According to r2SCAN+rVV10, Ba2HBr2F in P-4m2 has an energy above hull of 0.0 meV/atom, a cohesive energy of 4.36 eV/atom and a density of 5.06 g/cm³.